Computed values

## Fr₂PdAs₂ (space group Cmcm, orthorhombic)
r²SCAN+rVV10 results
theoretical bandgap: 0.99 eV

## Hf3Ti3MoW2Cu3 (space group Imm2)
PET-MAD-S 1.6 (machine-learned potential) results
V/N: 16.2 Å3/atom

## Ba₂Au₃InGa₄ (space group P4̄m2, tetragonal)
r2SCAN meta-GGA results
elastic tensor component C11: 106 GPa
elastic tensor component C12: 32.9 GPa
elastic tensor component C13: 54.0 GPa
elastic tensor component C33: 91.2 GPa
elastic tensor component C44: 35.4 GPa
elastic tensor component C66: 18.2 GPa

## IrCuGe4 (space group I4/mcm)
r2SCAN meta-GGA results
mean Bader charge on iridium atoms: -0.98 e
mean Bader charge on copper atoms: 0.17 e
mean Bader charge on germanium atoms: 0.20 e

## NpBr₄F (space group I4/m, tetragonal)
r²SCAN+rVV10 results
valence band effective density of states Nv at 300 K: 1.2e+20 cm⁻³
ΔE to next VB (same spin): 0.18 eV
energy distance to the opposite-spin VBM: 0.30 eV

## Mo₃Si (100) covered by Hf (101̄0)
r²SCAN+rVV10 results
interface separation energy: 5.05 J/m²
minimum atom–atom distance between film and substrate: 2.54 Å
work function of Hf minus that of Mo₃Si: -0.128 eV

## In₂Au₂Pd (space group P3̄m1, trigonal)
r2SCAN meta-GGA results
density of states within about 0.2 eV of the Fermi energy: 0.353 states/eV per atom
unscreened plasma energy averaged over polarisation directions: 7.474 eV
in-plane Drude plasma frequency: 7.366 eV
Drude plasma energy ħω_p along the c axis: 7.684 eV
directionally averaged resistivity–mean free path product: 10.06 10⁻¹⁶ Ω m²
in-plane ρλ product: 10.05 10⁻¹⁶ Ω m²

## La₄Co₂Ni₅ (space group P2/m, monoclinic)
r2SCAN meta-GGA results
net magnetic moment μ: 0.00 μ_B/atom

## LaNiCuP₂ (space group I4̄m2, tetragonal)
r2SCAN meta-GGA results
N(EF): 0.47 per eV per atom

## AgInTe₂ (001) covered by Ti₅Si₄ (001)
r²SCAN+rVV10 results
remark: this method failed a lab check: work of separation
interface separation energy: 2.17 J/m²

## Be₄FeSi (space group F4̄3m, cubic)
PBEsol+DMFT results
largest lasting magnetic moment of any d shell in the paramagnetic regime: 0.000 μ_B
maximum equal-time d-shell moment: 1.560 μ_B

## W(110) on BeO(11−20) (wurtzite structure)
r²SCAN+rVV10 results
remark: this method failed a lab check: a work of adhesion's change between two substrates
work of interfacial separation per unit area: 1.23 J/m²
work of adhesion Wad (at most 2γ_metal): 1.23 J/m²
equilibrium contact angle: 133 deg

## Sc3GaN4 (space group I4/mmm)
GGA-PBEsol results
remark: without LO-TO splitting
top zone-centre optical mode: 557 cm-1

## orthorhombic ZnSiN₂, conduction electrons
HSE06 + SOC results
thermopower at 900 K for a doping level of 1e+18 cm⁻³: -502 μV/K
thermopower at 900 K for a doping level of 1e+19 cm⁻³: -307 μV/K
thermopower at 900 K for a doping level of 1e+20 cm⁻³: -132 μV/K

## BaMg₂LaFe (space group P4/mmm, tetragonal)
SevenNet-l3i5 (machine-learned potential) results
single-crystal elastic constant C44: 2.60 GPa
Poisson's ratio (Hill): 0.359
polycrystalline longitudinal elastic wave velocity vl: 3.413 km s⁻¹
speed of sound (shear waves, polycrystal): 1.602 km s⁻¹
Debye temperature from elastic wave velocities: 172.6 K

## NbSbF₁₀(014̄) (space group P1̄, triclinic), terminated by 4 F (out of 7 F), with 3 F (out of 7 F) and Nb₂Sb₂F₆ beneath
r²SCAN+rVV10 results
change in distance of the outermost F atoms from the slab midplane on relaxation: 0.00 Å